compound, symmetry, theory, energy above the ground-state hull [meV atom⁻¹], cohesive energy E_c [eV atom⁻¹], density ρ [g/cm^3], SOC-corrected formation energy [eV atom⁻¹]
NaAg2TaS4, "I-42m, tetragonal", r2SCAN+rVV10, 25, 4.30, 4.71, -0.785